Simulation summary

Crystal	Space group	Method	Result
PtHfMg	P4/nmm	r²SCAN	conventional cell volume (6 atoms) 113.0 Å³
La6SnSiC2	Fm-3m	GGA-PBEsol	conventional cell volume 1065 Å³; number of atoms in the cell 40